{"formula": "LaZnSi₂", "sg": "I4₁/amd", "xc": "DFT-r2SCAN", "reflectance (450 nm) [%]": 54, "reflectance (550 nm) [%]": 57, "reflectance (633 nm) [%]": 61, "reflectance (650 nm) [%]": 62}
{"formula": "CuAu", "sg": "Imma", "xc": "DFT-r2SCAN", "reflectance (450 nm) [%]": 52, "reflectance (550 nm) [%]": 63, "reflectance (633 nm) [%]": 70, "reflectance (650 nm) [%]": 73}
{"formula": "Hg3SeS2", "sg": "Cmc21", "xc": "r2SCAN+rVV10", "reflectance (450 nm) [%]": 28, "reflectance (550 nm) [%]": 27, "reflectance (633 nm) [%]": 26, "reflectance (650 nm) [%]": 26}
{"formula": "SrMgN", "sg": "Cmcm", "xc": "r2SCAN+rVV10", "reflectance (450 nm) [%]": 16, "reflectance (550 nm) [%]": 14, "reflectance (633 nm) [%]": 3, "reflectance (650 nm) [%]": 4}
{"formula": "La4Co2Cu", "sg": "Cmcm", "xc": "DFT-r2SCAN", "reflectance (450 nm) [%]": 61, "reflectance (550 nm) [%]": 61, "reflectance (633 nm) [%]": 63, "reflectance (650 nm) [%]": 63}
{"formula": "Y3Ru2Zn4", "sg": "C2/m", "xc": "DFT-r2SCAN", "reflectance (450 nm) [%]": 56, "reflectance (550 nm) [%]": 56, "reflectance (633 nm) [%]": 58, "reflectance (650 nm) [%]": 59}
{"formula": "Sc₂Pd₂Al", "sg": "Immm", "xc": "DFT-r2SCAN", "reflectance (450 nm) [%]": 39, "reflectance (550 nm) [%]": 44, "reflectance (633 nm) [%]": 56, "reflectance (650 nm) [%]": 58}
{"formula": "La₆CP₂Se₃", "sg": "C2/m", "xc": "r2SCAN+rVV10", "reflectance (450 nm) [%]": 27, "reflectance (550 nm) [%]": 25, "reflectance (633 nm) [%]": 20, "reflectance (650 nm) [%]": 19}
{"formula": "MgAl₃", "sg": "Pm3̄m", "xc": "DFT-r2SCAN", "reflectance (450 nm) [%]": 88, "reflectance (550 nm) [%]": 87, "reflectance (633 nm) [%]": 85, "reflectance (650 nm) [%]": 83}
{"formula": "LaMg₈Zn₄", "sg": "I4/mmm", "xc": "DFT-r2SCAN", "reflectance (450 nm) [%]": 74, "reflectance (550 nm) [%]": 76, "reflectance (633 nm) [%]": 77, "reflectance (650 nm) [%]": 77}
{"formula": "Fe₂CoGa", "sg": "F4̄3m", "xc": "DFT-r2SCAN", "reflectance (450 nm) [%]": 55, "reflectance (550 nm) [%]": 61, "reflectance (633 nm) [%]": 59, "reflectance (650 nm) [%]": 59}
{"formula": "antifluorite Ir₂P", "xc": "DFT-r2SCAN", "reflectance (450 nm) [%]": 44, "reflectance (550 nm) [%]": 33, "reflectance (633 nm) [%]": 32, "reflectance (650 nm) [%]": 38}
{"formula": "SrAuGa", "sg": "P6₃/mmc", "xc": "DFT-r2SCAN", "reflectance (450 nm) [%]": 56, "reflectance (550 nm) [%]": 61, "reflectance (633 nm) [%]": 64, "reflectance (650 nm) [%]": 65}
{"formula": "La₆In₂NF", "sg": "Fm3̄m", "xc": "r2SCAN+rVV10", "reflectance (450 nm) [%]": 57, "reflectance (550 nm) [%]": 55, "reflectance (633 nm) [%]": 63, "reflectance (650 nm) [%]": 63}
{"formula": "Mg₅Ag₃", "sg": "I4/mcm", "xc": "DFT-r2SCAN", "reflectance (450 nm) [%]": 84, "reflectance (550 nm) [%]": 85, "reflectance (633 nm) [%]": 84, "reflectance (650 nm) [%]": 84}
{"formula": "Pd₃Ag₅", "sg": "Cmmm", "xc": "DFT-r2SCAN", "reflectance (450 nm) [%]": 49, "reflectance (550 nm) [%]": 53, "reflectance (633 nm) [%]": 57, "reflectance (650 nm) [%]": 58}
{"formula": "Y₂AgZn₃", "sg": "Fmmm", "xc": "DFT-r2SCAN", "reflectance (450 nm) [%]": 36, "reflectance (550 nm) [%]": 61, "reflectance (633 nm) [%]": 69, "reflectance (650 nm) [%]": 69}
{"formula": "Zr₃NiPt₂Ga₂Al", "sg": "Amm2", "xc": "DFT-r2SCAN", "reflectance (450 nm) [%]": 49, "reflectance (550 nm) [%]": 53, "reflectance (633 nm) [%]": 57, "reflectance (650 nm) [%]": 58}
{"formula": "Sc2Co5B4", "sg": "Fmmm", "xc": "DFT-r2SCAN", "reflectance (450 nm) [%]": 47, "reflectance (550 nm) [%]": 48, "reflectance (633 nm) [%]": 55, "reflectance (650 nm) [%]": 55}
{"formula": "Ba₂MgSn₆", "sg": "P3̄m1", "xc": "DFT-r2SCAN", "reflectance (450 nm) [%]": 58, "reflectance (550 nm) [%]": 60, "reflectance (633 nm) [%]": 59, "reflectance (650 nm) [%]": 59}
{"formula": "CaY2Pd9", "sg": "P4/mmm", "xc": "DFT-r2SCAN", "reflectance (450 nm) [%]": 52, "reflectance (550 nm) [%]": 49, "reflectance (633 nm) [%]": 41, "reflectance (650 nm) [%]": 41}
{"formula": "YPd5In2", "sg": "I4/mmm", "xc": "DFT-r2SCAN", "reflectance (450 nm) [%]": 54, "reflectance (550 nm) [%]": 46, "reflectance (633 nm) [%]": 53, "reflectance (650 nm) [%]": 52}
{"formula": "TmCo₃B₂", "sg": "P6/mmm", "xc": "DFT-r2SCAN", "reflectance (450 nm) [%]": 46, "reflectance (550 nm) [%]": 49, "reflectance (633 nm) [%]": 57, "reflectance (650 nm) [%]": 57}
{"formula": "LaMgN₃", "sg": "P1̄", "xc": "DFT-r2SCAN", "reflectance (450 nm) [%]": 24, "reflectance (550 nm) [%]": 16, "reflectance (633 nm) [%]": 17, "reflectance (650 nm) [%]": 21}